Calculated properties

When Sc3GaN4 (space group C2/m) is calculated with PET-OMAD-S+D3(BJ) (machine-learned potential), the cell volume V is 167.7 Å³ and the number of atoms in the cell is 16.